Within r²SCAN, Rb<sub>2</sub>K<sub>2</sub>Bi<sub>2</sub>Si<sub>2</sub>O<sub>7</sub>(CO<sub>3</sub>)<sub>2</sub> (C2, #5) is found to have a splitting between the top two valence bands at the VBM of 0.05 eV, a closest approach in energy of the top valence band to the next lower band around the VBM of 0.04 eV and a splitting between the spin-up and spin-down valence band maxima of 0.00 eV. SrNdGaO4 (Cmcm) was studied in r²SCAN, where its splitting between the top two valence bands at the VBM equals 0.02 eV.